Computed values

SOGGA gives In1 S3 Sb1 (space group Pnma) a conventional cell volume of 453.6 Å³ and a number of atoms in the cell of 20.
SevenNet-0 (machine-learned potential) predicts that rutile vanadium dioxide (remark: doubtful: it relaxed to a cell whose proportions differ from the given one's by over 8%) has a cell volume of 61.88 Å³ and a number of atoms in the cell of 6.
DFT (r2SCAN) gives Al1 Ca1 Cr1 O4 (space group Pnma) a unit-cell volume (Z = 4) of 274.4 Å³.
r2SCAN+rVV10 gives N2 Sr1 Zn2 (space group P-3m1) a unit cell volume (5 atoms) of 66.35 Å³.
DFT (r2SCAN) gives Fe6 Ga6 Lu1 (space group Immm) a unit cell volume of 364.3 Å³, a number of atoms in the cell of 26 and a volume per atom of 14.01 Å³.
r2SCAN+U predicts that Ce2 Cl5 I1 (space group Pm) has a conventional cell volume of 228.0 Å³ and a number of formula units Z of 1.
DFT (r2SCAN) gives Co3 Li2 O8 Y1 (space group R-3m) a cell volume (hexagonal axes, Z = 3) of 443.1 Å³.
r2SCAN+U+rVV10 gives C2H10Cr2N2O7 (space group C2/c) a cell volume of 814.2 Å³ and a number of formula units Z of 4.
EAM (force field) gives copper dialuminide (space group P2/m) a cell volume (Z = 2) of 91.31 Å³.
DFT (r2SCAN) predicts that L21 Co2MnSb has a volume of the unit cell (16 atoms) of 213.1 Å³.
optB86b-vdW predicts that N8 Si5 Sr2 (space group Pmn21) has a cell volume (30 atoms) of 366.9 Å³.
DFT (r2SCAN) predicts that Al1 Au1 Ga1 (space group F-43m) has a unit-cell volume of 219.2 Å³ and a number of formula units Z of 4.
DFT-PBEsol predicts that KNbO3 (space group Pm-3m) has a unit-cell volume of 63.22 Å³, a number of formula units Z of 1 and a volume per atom of 12.64 Å³.
r2SCAN+rVV10 gives La2BrCl2 (space group C2/m) a cell volume V of 655.4 Å³, a number of formula units Z of 4 and a volume per atom of 32.77 Å³.
MACE-MPA-0 (machine-learned potential) gives As4 Ga4 In1 P1 (space group Imm2) a volume of the conventional unit cell of 484.3 Å³, a number of formula units Z of 2 and a volume per atom of 24.21 Å³.
DFT-PBEsol predicts that Ir1 Sr1 Zn2 (space group R-3m) has a unit-cell volume (hexagonal axes) of 252.6 Å³, a number of atoms in the cell of 12 and a volume per atom of 21.05 Å³.
r2SCAN+rVV10 gives FeSb8(BF4)7F36 (space group Pm) a volume of the conventional unit cell (80 atoms) of 1050 Å³ and a volume per atom of 13.13 Å³.
DFT-PBE predicts that Ca1 Mn4 O12 Pd3 (space group Im-3) has a conventional cell volume of 400.8 Å³, a number of formula units Z of 2 and a volume per atom of 10.02 Å³.
DFT-PBEsol predicts that K4Cl3Br (space group R-3m) has a volume of the unit cell (hexagonal axes) of 757.2 Å³ and a number of atoms in the cell of 24.
PET-OMAD-S (machine-learned potential) predicts that K1 Li2 Rb1 Te2 (space group P4mm) has a conventional cell volume of 181.7 Å³, a number of formula units Z of 1 and a volume per atom of 30.29 Å³.
DFT-PBEsol gives ordered AlP0.5As0.5 (space group R3m) a cell volume V (hexagonal axes, 12 atoms) of 260.6 Å³ and a volume per atom of 21.71 Å³.
DFT (r2SCAN) predicts that Ge1 S1 Sc6 Te4 (space group C2/m) has a unit cell volume (Z = 2) of 565.8 Å³.
DFT-PBEsol predicts that Ba2 Ca3 Ge1 (space group R-3m) has a cell volume V (hexagonal axes) of 681.7 Å³ and a number of atoms in the cell of 18.
PET-OMat-S (machine-learned potential) predicts that ordered AlP0.5As0.25Sb0.25 (space group R3m) has a unit cell volume (hexagonal axes, 24 atoms) of 567.2 Å³.
DFT-PBE gives InBP2 (space group R3m) a unit-cell volume (hexagonal axes, 12 atoms) of 222.3 Å³.
hybrid DFT (HSE06) predicts that Hg1 S4 Sn1 Tl2 (space group C2) has a cell volume V of 454.1 Å³, a number of atoms in the cell of 16 and a volume per atom of 28.38 Å³.
DFT-PBEsol gives Cu1 Nb2 (space group P4/mmm) a cell volume V (Z = 1) of 52.50 Å³.
AM05 predicts that Ag3 Ba2 Ga1 (space group Pmm2) has a unit-cell volume (Z = 1) of 167.4 Å³.
hybrid DFT (HSE06) predicts that Ag2 Cu3 Ni1 (space group P-3m1) has a volume of the conventional unit cell of 82.75 Å³ and a number of atoms in the cell of 6.
hybrid DFT (HSE06) gives CdBiO3 (space group R3) a unit cell volume (hexagonal axes, Z = 6) of 431.8 Å³.
HSEsol predicts that Ac1 As1 (space group Fm-3m) has a unit cell volume (Z = 4) of 259.3 Å³.
DFT (r2SCAN) predicts that Cu1 V9 (space group Cmmm) has a unit-cell volume of 261.4 Å³ and a number of atoms in the cell of 20.